DFT results

compound	symmetry	case	functional	remark	result	observed
rutile TiO2	P42/mnm	Ce on Ti's site, in the growth that favours it most	r2SCAN with HSE06 band edges	further charges may be stable	formation energy with the Fermi level at midgap 1.83 eV	-
Na2TlInI4	Imma	-	LDA	-	effective mass of electrons 0.45 m_e	-
Hf3Ni2Cu3	P-62m	-	r²SCAN	-	ρλ along the worst axis 21.3 ×10⁻¹⁶ Ω m²	-
alpha-Sn	Fd-3m	+1.6% uniaxial strain along [001], other dimensions held	r²SCAN	-	average DOS within approximately ±0.2 eV of the Fermi level 0.036 states/eV per atom; strain-induced change in total energy 1.844 meV per atom; σ (uniaxial, tension positive) 1.035 GPa	-
Co1 Cu1 Na2 Se2	Pmma	double counting: fixed, bands: r2scan, kelvin: 600	r2SCAN+DMFT at 600 K with no U on the anions and a fixed double counting, paramagnetic	-	maximum persistent local magnetic moment along one axis in the paramagnetic state (DMFT) 1.81 Bohr magnetons; max. local √⟨m_z²⟩ (DMFT) 1.91 Bohr magnetons	-
zinc-blende GaAs	F-43m	Mo on Ga's site	DD-RSH-CAM	-	trap level E_t − E_v (1+/0) 0.85 eV; trap depth E_c − E_t (1+/0) 0.68 eV; trap level E_t − E_v (0/1−) 1.46 eV; trap depth E_c − E_t (0/1−) 0.07 eV	GaAs (F-43m): defect level below the conduction band = 0.806 eV (for Mo, acceptor, substitutional, Ga site uncertain, luminescence)
Al2 Sr1 Te4	I422	-	r2SCAN+rVV10	-	incompressibility 29 GPa	-
NbMnRu2	P4/mmm	-	r²SCAN	-	magnetic moment per atom 1.00 Bohr magnetons per atom	-
Gd3FeO6	Cmc21	-	HSE06	-	computed bandgap energy 4.34 eV	-
C2 Se1 Y2	P-1	Zr-for-Y substitution, substitution level 1/12	PBEsol	-	lattice constant a 3.924 Å; b-axis lattice constant 6.696 Å; lattice parameter c 7.053 Å; average distance from the dopant site to its nearest neighbor 2.116 Å; atomic volume change ΔΩ/Ω_0 -1.591 %	-
Hf2 S1 Se5 Ti1	P3m1	-	LDA	-	computed bandgap energy 0.00 eV	-
N4 O3 Si3 Y2	P-421m	(101)-oriented surface	r²SCAN	-	γ_surf 1.72 J m-2	-
YAgSTe	C2/m	-	HSE06	-	computed bandgap energy 2.23 eV	-
La3CuGa3Ge2	P-62m	-	r²SCAN	-	interband imaginary permittivity ε″ at 3 eV 17; interband imaginary permittivity ε″ at 5 eV 6.3	-
Ni0.625Mg0.375MoO4	P2/c	random-alloy phase	r2SCAN+U	-	average magnitude of the local Ni spin moment (atomic spheres) 1.69 Bohr magnetons	-
Sr4CrNb3O12	Im-3m	-	r2SCAN+U	-	V_zz(Sr) -1.94 ×10²¹ V/m²; η_Q(Sr) 0.00; magnitude of e²qQ/h at the Sr site 14.3 MHz; maximum strontium nuclear quadrupole resonance (NQR) frequency 2.38 MHz; V_zz(Cr) 0.00 ×10²¹ V/m²; V_zz(Nb) 0.96 ×10²¹ V/m²	-
Al1 Ga1 In2 N3 Sb1	Pm	-	PET-OMat-S (machine-learned potential)	-	incompressibility 90 GPa	-
Ni1 Si2 Zn2	C2/m	-	r²SCAN	-	ρλ along the worst axis 24.6 ×10⁻¹⁶ Ω m²	-
Cu2 S5 Sr2 Zr1	C2/m	-	r2SCAN + spin-orbit coupling	The undoped crystal's own electrons and holes change the coefficient by 10 μV/K or more up to 10¹⁸ per cm³ at 300 K, up to 10¹⁹ at 600 K and up to 10²⁰ at 900 K, and the second set's often at heavier doping and lower temperature too. Those values, of which some even have their sign reversed, hang on the gap, and on giving electrons and holes the same relaxation time. r2SCAN usually makes a gap too narrow. HSE06 gives these bands a gap of 0.91 eV	intrinsic thermopower along the most conductive direction at 300 K -130 μV K⁻¹; intrinsic thermopower along the most conductive direction at 600 K -159 μV K⁻¹; intrinsic thermopower along the most conductive direction at 900 K -153 μV K⁻¹; intrinsic Seebeck coefficient along the second most conductive axis at 300 K -247 μV K⁻¹; intrinsic Seebeck coefficient along the second most conductive axis at 600 K 4 μV K⁻¹; intrinsic Seebeck coefficient along the second most conductive axis at 900 K 123 μV K⁻¹	-
B1 Ir1 Ru2 Y1	P4/mmm	-	r²SCAN	-	ρλ along the worst axis 17.8 ×10⁻¹⁶ Ω m²	-
Cr1 Cu1 Mn1 S4	Imma	-	r²SCAN	-	N_3d(E_F) of Cu in states/(eV·Cu atom) 0.23; N_3d(E_F) of Mn in states/(eV·Mn atom) 0.20; N_3d(E_F) of Cr in states/(eV·Cr atom) 0.064; N_3p(E_F) of S in states/(eV·S atom) 0.20	-
Co1 F5 Zn1	C2/c	-	HSE06	-	computed bandgap energy 3.90 eV	-
FeOCl-type zirconium nitride iodide	-	temperature: 900, bands: hse06, carriers: electrons, doping: 18	phonons at Γ and the response to a field (r2SCAN+rVV10)	-	static relative permittivity supplied to AMSET 15.6; effective polar optical phonon energy 60 meV	-
Rb2PtBr4	I4/mmm	-	r2SCAN+rVV10	-	V_zz(Rb) -1.43 ×10²¹ V/m²; η_Q(Rb) 0.00; magnitude of e²qQ/h at the Rb site 4.61 MHz; maximum rubidium nuclear quadrupole resonance (NQR) frequency 2.30 MHz; V_zz(Br) 40.5 ×10²¹ V/m²; η_Q(Br) 0.16	-
Ruddlesden-Popper Sr2HfO4	I4/mmm	-	r²SCAN	-	incompressibility 133 GPa	-
Ag1 La1 S1 Se2 Sr1	Cmcm	-	HSE06	-	optical dielectric constant 6.13; index of refraction 2.48; Δn 0.097; sub-gap reflectivity R 0.180; electronic polarizability 23.5 Å³ per formula unit	-
CaIrO3-type magnesium metasilicate	-	(110)-oriented surface, film 10.3 angstroms in thickness	PBEsol+D3(BJ)	-	surface EA 2.54 eV	-
Cu3 S1 Se2 Ta1 Te1	Cm	-	r²SCAN	signs depend on the cell's orientation	SHG tensor component d31 -12.5 pm/V; SHG tensor component d32 10.1 pm/V; SHG tensor component d12 9.32 pm/V; SHG tensor component d13 -5.55 pm/V; SHG tensor component d33 3.41 pm/V; SHG tensor component d11 0.28 pm/V	-
KPbBi	P63mc	(10-10) surface, 12.1 Å film	r²SCAN	-	work function 3.39 eV	-
Br2 Cl5 Pb2 Rb3	I4/mmm	-	r2SCAN+rVV10	-	computed smallest direct gap including spin–orbit coupling (SOC) 1.68 eV	-
Cs3At2IBr3Cl3	Cm	-	PBEsol	-	formation energy -1.22 eV atom⁻¹	-
cubic Si(100) on orthorhombic BaNb2O6(021)	-	-	r2SCAN+rVV10	-	interfacial work of separation 1.37 J m-2; shortest interfacial contact distance 1.60 Å; interface dipole potential step ΔV 1.36 eV	-